DFT results

Compound  Symmetry  Functional  Direction-averaged hole mass mh (harmonic mean) [m0]
Al8Sb7As  Fmm2  MS0  0.225